Calculated properties

Task: estimate the r2SCAN+DMFT at 600 K with a fixed double counting result for V3GeC [Cmcm] (double counting: fixed, bands: r2scan, kelvin: 600).
Answer: magnetic ions' share of the states at the poorer edge of the gap by DMFT, taken as 0 if there is no gap or a wide band sets it 0.00 %